Calculations on CsKNa₂Hg₄P₄ [I4mm] with r2SCAN yield a cell volume V of 652.0 Å³ and a number of atoms in the cell of 24.

Calculations on CrMn₄Cu₂Al₅Si₆ [P4mm] with r2SCAN yield a volume of the unit cell of 215.1 Å³, a number of atoms in the cell of 18 and a volume per atom of 11.95 Å³.

Calculations on intermetallic Ba₃MgAu₅ [P6̄2m] with r2SCAN yield a cell volume of 260.7 Å³ and a number of atoms in the cell of 9.

Calculations on intermetallic CoPt₄Be [P4/mmm] with r2SCAN yield a unit cell volume (Z = 1) of 79.98 Å³.

With r2SCAN, we obtain for Sc4Pt3Au [R-3m] a unit cell volume (hexagonal axes) of 434.9 Å³ and a number of formula units Z of 3.

With r²SCAN+rVV10, we obtain for strontium bismuth iodide (Sr₂BiI) [Fd3̄m] a conventional cell volume of 2584 Å³ and a number of atoms in the cell of 64.

Calculations on GeSb2Se4 [I-4m2] with PET-OMAD-S (machine-learned potential) yield a unit cell volume (Z = 2) of 353.8 Å³.

With PBEsol, we obtain for intermetallic InGa₃Al₄ [Pm] a unit cell volume of 143.9 Å³ and a number of formula units Z of 1.

With r²SCAN+rVV10, we obtain for TiSeTe [P6₃mc] a cell volume V of 152.3 Å³ and a number of formula units Z of 2.

Calculations on BaGa₂B₂Se₇ [R32] with TM yield a conventional cell volume (hexagonal axes, Z = 3) of 1163 Å³.

Calculations on TaMo [Pm-3m] with r2SCAN yield a cell volume V (2 atoms) of 33.24 Å³.

Calculations on C₁₅H₁₅BrO₃ [P2₁] with r²SCAN+rVV10 yield a volume of the unit cell (Z = 2) of 648.7 Å³.

Calculations on titanium niobium vanadium nitride (Ti₂Nb₂VN₅) [R3m] with LDA yield a unit cell volume (hexagonal axes, 30 atoms) of 283.2 Å³.

Calculations on intermetallic LaIr₃Zn₂ [P6/mmm] with HSEsol yield a unit cell volume of 101.9 Å³ and a number of formula units Z of 1.

With WC, we obtain for hafnium selenide (HfSe₂) [P2₁/c] a unit cell volume of 270.8 Å³ and a number of atoms in the cell of 12.

With r2SCAN, we obtain for Sc3AlO [Pm-3m] a unit cell volume (5 atoms) of 83.50 Å³.